First-principles data

- ScAgCuGa [F$\bar{4}$3m, no. 216]: HSE06 formation energy -0.35 eV atom⁻¹
- Pd$_2$Pt$_3$B$_2$ [C2/m, no. 12]: r2SCAN second-order elastic constant C$_{11}$ 235 GPa, second-order elastic constant C$_{12}$ 172 GPa, second-order elastic constant C$_{13}$ 178 GPa, second-order elastic constant C$_{22}$ 304 GPa, second-order elastic constant C$_{23}$ 148 GPa, second-order elastic constant C$_{33}$ 180 GPa